[r2SCAN meta-GGA] Y₆P₂TeSe₃ [#12]: energy of formation = -1.9 eV per atom
[r2SCAN+rVV10] C17H19IN2O [P-1]: quadrupole coupling size (I) = 1803 MHz, highest NQR line (I) = 540 MHz